Computed values

Compound & Symmetry & Case & Method & Remark & E$_{surf}$ [J m-2] \\
\hline
(100) cubic Fe$_{3}$Ge surface & Fm-3m & top layer half a layer of Fe, then FeGe & r²SCAN & - & 1.90 \\
MnCoSi2 & P21 & (110) surface & r²SCAN & - & 1.86 \\
In8GeSi7O28 & Cm & (100) surface & r²SCAN & - & 1.18 \\
(120) orthorhombic C$_{5}$Sc$_{4}$ surface & Pbam & - & r²SCAN & - & 1.57 \\
(010) orthorhombic BCMo$_{2}$ surface & Cmcm & - & PBEsol & - & 2.23 \\
(110) monoclinic F$_{5}$RbSi surface & P2$_{1}$/c & - & r²SCAN+rVV10 & - & 0.29 \\
(111) monoclinic AsKSe$_{2}$ surface & Cc & - & r²SCAN & may be polar & 0.25 \\
(010) orthorhombic Al$_{2}$C$_{3}$Th$_{2}$ surface & Pnnm & 11.5 Å thin film & r²SCAN+SOC & - & 2.12 \\
Ba3Au4Ga4 & Immm & (114) surface & r²SCAN & - & 0.60 \\
(001) Ruddlesden-Popper O$_{4}$Sr$_{2}$Ti surface & I4/mmm & - & r²SCAN & - & 0.76 \\
(21-30) hexagonal AuCa$_{2}$Cu$_{9}$ surface & P-6m2 & - & r²SCAN & - & 1.30 \\
(210) orthorhombic Co$_{2}$H$_{6}$Sr surface & Pmma & - & r²SCAN & - & 0.67 \\
(11-20) hexagonal SZn surface & P6$_{3}$mc & top layer SZn, then SZn & r²SCAN & - & 0.54 \\
(100) orthorhombic KO$_{5}$RuSr$_{2}$ surface & Immm & 7.7 Å thin film & HSE06 & not the ground state; doubtful: it includes the strain energy of another functional's geometry & 0.71 \\